formula  space group  system  method  remark  result
CsCP  R3m  -  DFT (r2SCAN)  -  conduction-band effective mass 1.44 m_e
TaSeO5  P1  -  DFT (r2SCAN)  -  peak center of the strongest Raman line 905 cm-1; integrated intensity of the strongest Raman line as a percentage of the total 14; differential Raman cross section per unit volume of the strongest line 110 ×10⁻⁹ per cm per sr; total Raman scattering efficiency S 820 ×10⁻⁹ per cm per sr; isotropic average of the electronic dielectric tensor 3.53
Si2N2O  Cmc21  C on N's site next to a vacancy of O  DFT (r2SCAN)  at or just beyond a band edge in HSE06  trap level E_t − E_v (-2/-3) 6.06 eV
MgCo6P4  P-6m2  (10-10) surface plane, Mg-terminated, with 2 Co beneath and, on the other side, Co-terminated, with 2 P beneath  DFT (r2SCAN)  -  mean surface energy γ 2.03 J m⁻²; mean direction-averaged surface stress (tensile positive) 2.7 N/m
BiRhSe  P2_13  electron carriers  HSE06+SOC  -  Seebeck coefficient (1e+18 cm⁻³ doping, 300 K) -616 uV/K; Seebeck coefficient (1e+19 cm⁻³ doping, 300 K) -419 uV/K; Seebeck coefficient (1e+20 cm⁻³ doping, 300 K) -228 uV/K; Seebeck coefficient (1e+21 cm⁻³ doping, 300 K) -72 uV/K
MgPdIn4  I4/mcm  -  DFT (r2SCAN)  -  absolute value of the nuclear quadrupole coupling constant of palladium 20.7 MHz; position of the highest-frequency peak in the palladium NQR spectrum 6.21 MHz; indium electric field gradient (V_zz) -5.09 ×10²¹ V/m²; quadrupole asymmetry parameter for indium 0.64; absolute value of the nuclear quadrupole coupling constant of indium 95.1 MHz; position of the highest-frequency peak in the indium NQR spectrum 15.3 MHz
TaNiB  Cmcm  -  revTPSS  -  volume 10.8 Å³/atom
Cs2LiInP2  Ibam  -  r2SCAN+SOC  -  spin splitting of the valence band 0.00 meV; valence-band spin-splitting coefficient α 0.00 eV Å; spin-orbit-induced spin splitting in the conduction band 0.00 meV; conduction-band spin-splitting coefficient α 0.00 eV Å